## C9H10O3 (P21)
r²SCAN+rVV10 results
bulk modulus divided by modulus of rigidity: 1.85
speed of longitudinal sound waves: 3.93 km s⁻¹
transverse elastic wave velocity v_t: 2.20 km s⁻¹
mean acoustic wave velocity: 2.45 km s⁻¹
Debye temp.: 351 K
κ_min: 1.1 W/(m·K)

## MgNbIr2 (I4/mmm)
r2SCAN results
L* (CIELAB colour): 78
CIELAB a* (+ red, − green): -1
colour coordinate b*: -3
C*: 3